- tetragonal AgCa2Y (No. 99): r2SCAN magnetization 0.057 T, spin polarization at EF 26 %
- cubic ClFH8N2 (No. 216): r2SCAN harmonic mean of the directional hole effective masses 1.875 m_0
- orthorhombic Cd2SSe3Zn2 (No. 38): HSE06 frequency of the highest optical mode at Γ in the computed cell 268.5 cm-1
- MnNiPtAl (F-43m): HSE06 calculated electronic band gap 0.0 eV
- tetragonal AsBeLi(0 0 1) slab (No. 129), terminated by Li over As: r2SCAN outward displacement of the outermost Li atoms relative to the slab centre -0.17 Å
- orthorhombic AlBi2LiRb2 (No. 72): r2SCAN+rVV10 DOS effective mass md* of the conduction band 0.11 m_0, Nc at 300 K 9.8e+17 cm⁻³, energy separation to the next conduction band 0.23 eV, valence-band hole effective mass 0.78 m_0, effective hole mass for density of states calculations 1.7 m_0, effective density of states in the valence band at 300 K 5.3e+19 cm⁻³
- zincblende SZn: r2SCAN distance to the convex hull 0.0 meV per atom, crystal binding energy relative to isolated atoms 3.19 eV/atom, theoretical density 4.13 g/cm3; vs experiment: cohesive energy = 3.17 eV per atom (sphalerite), density = 4.102 g/cm³ (zincblende, 298 K, given as specific gravity)
- orthorhombic CdO3V(1 0 0) slab (No. 62), 14.3 Å film: BEEF-vdW VBM depth below vacuum 3.9 eV
- triclinic Co13Fe2 (No. 2): r2SCAN density of states at the Fermi level 0.66 per eV per atom
- triclinic Co2LaO12Sr3Ta2 (No. 1): r2SCAN+U V/N 13 Å³/atom
- tetragonal Ca2Ir3Si4Zn (No. 115): r2SCAN reflectivity at 450 nm 43 %, reflectivity at 550 nm 61 %, reflectivity at 633 nm 71 %, reflectivity at 650 nm 71 %
- tetragonal LaRh2Sn2 (No. 129): PBEsol + spin-orbit coupling ρa(300 K) 36 μΩ cm, c-axis resistivity at 300 K 130 μΩ cm
- hexagonal AlInO3 (No. 194), nitrogen incorporated on the oxygen sublattice, site 4f at 1/3 2/3 0.09, in the growth that favours it most: r2SCAN with HSE06 band edges formation energy at the VBM for charge state +2 1.27 eV, formation energy at the VBM for charge state 0 3.28 eV, formation energy at the VBM for charge state -1 5.20 eV
- monoclinic Hf3O8Sr2 (No. 12), holes: r2SCAN + spin-orbit coupling absolute Seebeck coefficient S(T = 900 K) at doping level N = 1e+18 cm⁻³ 831 μV K⁻¹, absolute Seebeck coefficient S(T = 900 K) at doping level N = 1e+19 cm⁻³ 633 μV K⁻¹, absolute Seebeck coefficient S(T = 900 K) at doping level N = 1e+20 cm⁻³ 435 μV K⁻¹, absolute Seebeck coefficient S(T = 900 K) at doping level N = 1e+21 cm⁻³ 240 μV K⁻¹
- triclinic S3SiTl2 (No. 2), native thallium interstitial, in the growth that favours it most: r2SCAN+rVV10 with HSE06 band edges formation energy at the VBM for charge state +1 -0.43 eV, formation energy at the VBM for charge state 0 2.08 eV, formation energy at the VBM for charge state -1 4.82 eV
- monoclinic Ca3O7Ru2 (No. 13): r2SCAN V/N 12 Å³/atom